DFT results

compound  symmetry  theory  volume of the unit cell (6 atoms) [Å³]
RuPt₂Al₃  P4/mmm, No. 123  r2SCAN meta-GGA  83.49